Computed values

We ran r2SCAN + spin-orbit coupling on PdAs2 (C2/c) and found that its valence spin splitting is 0.00 meV, its valence spin splitting coefficient α is 0.00 eV Å, its conduction spin splitting is 0.00 meV and its conduction spin splitting coefficient α is 0.00 eV Å.
We ran r2SCAN+U and HSE06 on FeLi$_2$SiO$_4$ (Pmn2$_1$, no. 31) and found that its highest polar longitudinal frequency is 1005 cm-1.
We ran r2SCAN on the GaCd$_2$AgS$_4$ (010) surface (Pmn2$_1$, no. 31) (terminated by S over Ag) and found that its surface energy is 0.47 J/m².
When Mg2Si2As3P (C2) is calculated with GW (G0W0 from r2SCAN), the calculated least direct gap is 2.14 eV, the quasiparticle weight at valence top is 0.77, the quasiparticle weight at conduction bottom is 0.79, the calculated band gap with spin-orbit coupling is 2.11 eV and the calculated least direct gap with spin-orbit coupling is 2.11 eV.
We ran r2SCAN with HSE06's shift on amorphous Ti43La31Ta21Nb5 oxide (remark: a learned potential made the glass) and found that its calculated Tauc gap is 4.408 eV and its refractive index at 633 nm is 2.185.
When UCs$_6$S$_6$ (R$\bar{3}$, no. 148) is calculated with r2SCAN+rVV10, the bulk over shear modulus is 2.15, the longitudinal sound speed is 2.90 km/s, the transverse sound speed is 1.56 km/s, the mean sound speed is 1.74 km/s, the Debye temperature is 160 K and the minimum lattice thermal conductivity is 0.32 W/(m K).
We ran r2SCAN on NiZr$_2$AsP (P6$_3$/mmc, no. 194) and found that its volume is 16.7 Å³ per atom.
We ran Boltzmann equation in the hybrid HSE06 on TiLi$_4$O$_4$ (Cmcm, no. 63) and found that its share of the lattice thermal conductivity that is tunnelling between modes at 300 K by the Boltzmann equation in HSE06 is 9.00 %, its ratio of the best direction's lattice thermal conductivity to the worst's at 300 K by the Boltzmann equation in HSE06 is 1.43, its lattice thermal conductivity in HSE06 at 300 K in the worst direction is 7.50 W/(m K), its mean width of the phonons, as a share of their frequency, at 300 K by the Boltzmann equation in HSE06 is 2.40 % and its mean lattice thermal conductivity at 300 K by the Boltzmann equation in HSE06 is 8.89 W/(m K).
When SnRu$_3$Mn$_2$ (P$\bar{3}$m1, no. 164) is calculated with r2SCAN, the bulk modulus is 202 GPa.
We ran HSE06 on SnPt$_2$Pd$_8$ (C2/m, no. 12) and found that its calculated band gap is 0.00 eV.
We ran r2SCAN on IrRhCaO$_6$ (P$\bar{3}$1c, no. 163) and found that its electron mass (in the ab plane) is 5.7 m_e and its electron mass (along c) is 5.6 m_e.
When Y2O3 (cubic, Ia-3) is measured, the Debye temperature is 465 K (single crystal). We ran r2SCAN on Gd2S3-type Y$_2$O$_3$ and found that its highest phonon frequency is 637 cm-1, its highest longitudinal phonon frequency at gamma is 637 cm-1, its mean phonon frequency is 310 cm-1, its Debye temperature of the mean phonon frequency is 595 K, its widest phonon gap is 0 cm-1 and its zero point energy is 57.7 meV/atom.
We ran HSE06 + spin-orbit coupling on holes in Ca2ZrTiGe2O10 (P-1) and found that its Seebeck coefficient at 600 K (doping 1e+18 per cm³) is 762 μV/K, its Seebeck coefficient at 600 K (doping 1e+19 per cm³) is 564 μV/K, its Seebeck coefficient at 600 K (doping 1e+20 per cm³) is 367 μV/K and its Seebeck coefficient at 600 K (doping 1e+21 per cm³) is 182 μV/K.
When CrSr$_5$N$_5$ (C2/m, no. 12) is calculated with r2SCAN, the bulk modulus is 49 GPa.
When Al (111) on a Ta$_5$Si$_3$ (101) substrate is calculated with r2SCAN+rVV10, the work of separation is 3.06 J/m², the shortest distance across is 2.62 Å and the contact potential is -0.0962 eV.
When hole transport in ScLiO$_2$ (I4$_1$/amd, no. 141) is calculated with HSE06 + spin-orbit coupling, the highest power factor over relaxation time (300 K) is 36 ×10¹⁰ W/(m K² s), the highest power factor over relaxation time (600 K) is 79 ×10¹⁰ W/(m K² s) and the highest power factor over relaxation time (900 K) is 100 ×10¹⁰ W/(m K² s).
We ran r2SCAN on HfScGe$_4$ (Amm2, no. 38) (remark: metallic, and in good metals electrons carry most of the heat) and found that its bulk over shear modulus is 1.39, its longitudinal sound speed is 5.01 km/s, its transverse sound speed is 3.03 km/s, its mean sound speed is 3.35 km/s, its Debye temperature is 380 K and its minimum lattice thermal conductivity is 0.89 W/(m K).
We ran r2SCAN on Al$_6$CoSr (P4/mmm, no. 123) and found that its states at the Fermi level is 0.40 per eV per atom.
We ran r2SCAN on Hf3Ni20B6 (Fm-3m) and found that its plasma frequency is 2.55 eV, its rms Fermi velocity is 1.95 ×10⁵ m/s and its resistivity times mean free path is 16.0 ×10⁻¹⁶ Ω m².
We ran HSE06 on CoTaSi (P2$_1$/m, no. 11) and found that its calculated band gap is 0.00 eV.
When Zr3Pd2Zn7 (R-3m) is calculated with r2SCAN, the field gradient Vzz (Pd) is -0.97 ×10²¹ V/m², the field gradient's asymmetry (Pd) is 0.00, the quadrupole coupling size (Pd) is 15.5 MHz and the highest NQR line (Pd) is 4.65 MHz.
We ran r2SCAN on InMg$_2$La$_8$ (C2/m, no. 12) and found that its electrons per atom (filled shells, La 5d) is 2.4, its band centre from the Fermi level (filled shells, La 5d) is -0.96 eV, its electrons per atom (filled shells, La 4f) is 0.1, its band centre from the Fermi level (filled shells, La 4f) is -0.62 eV, its electrons per atom (filled shells, In 5s) is 1.3 and its band centre from the Fermi level (filled shells, In 5s) is -5.31 eV.
When Bi$_8$AuNi$_3$ (R$\bar{3}$, no. 148) is calculated with r2SCAN, the colour CIELAB (L*) is 86, the colour CIELAB (a*) is -1, the colour CIELAB (b*) is 0.00 and the colour CIELAB (C*) is 1.
We ran HSE06 on Na2Sc2RhO6 (C2/m) and found that its sizes of the largest moments within atomic spheres (Rh) is 0.61 μB.
We ran r2SCAN on the Zn$_5$Y (10$\bar{1}$1) surface (P6/mmm, no. 191) (terminated by half a plane of Zn over Zn and YZn$_2$) and found that its outer atoms move out from slab middle (Zn) is -0.14 Å.
When LaRh6Si4 (P-6m2) is calculated with r2SCAN, the electrons per atom (filled shells, Si 3p) is 2.6 and the band centre from the Fermi level (filled shells, Si 3p) is -4.33 eV.
We ran r2SCAN on a neutral O vacancy defect in OsNiBa$_2$O$_6$ (P$\bar{3}$m1, no. 164) and found that its change of the net moment by a vacancy is 2 μB.
We ran r2SCAN+U on CoCaP$_2$O$_7$ (P2$_1$/c, no. 14) and found that its field gradient Vzz (Ca) is 1.23 ×10²¹ V/m², its field gradient's asymmetry (Ca) is 0.55, its quadrupole coupling size (Ca) is 1.21 MHz, its highest NQR line (Ca) is 0.252 MHz, its field gradient Vzz (Co) is -7.88 ×10²¹ V/m² and its field gradient's asymmetry (Co) is 0.88.
When Nb$_9$IrS$_{20}$ (P$\bar{1}$, no. 2) is calculated with r2SCAN+rVV10 (remark: metallic, and in good metals electrons carry most of the heat), the bulk over shear modulus is 1.43, the longitudinal sound speed is 4.16 km/s, the transverse sound speed is 2.50 km/s, the mean sound speed is 2.77 km/s, the Debye temperature is 305 K and the minimum lattice thermal conductivity is 0.70 W/(m K).
We ran PET-OMat-S (machine-learned potential) on Lu$_2$CsBr$_7$ (Cmmm, no. 65) and found that its shear modulus (Hill average) is 13.88 GPa, its Young's modulus (Hill average) is 35.60 GPa, its highest zone-centre vibration of the computed cell is 174.8 cm⁻¹, its Poisson's ratio (Hill average) is 0.283, its longitudinal speed of sound in a polycrystal is 3.063 km/s and its transverse speed of sound in a polycrystal is 1.686 km/s.
We ran r2SCAN+rVV10 on Ti$_2$AlN (0001) on a Ni$_3$Sn$_4$ (100) substrate and found that its shortest distance across is 2.32 Å.
We ran r2SCAN and HSE06 on Gd2HfO5 (Pnma) and found that its electronic permittivity is 3.75, its ionic permittivity is 10.4, its refractive index is 1.94, its birefringence is 0.020, its reflectance below the gap is 0.102 and its electronic polarisability is 13.4 Å³ per formula unit.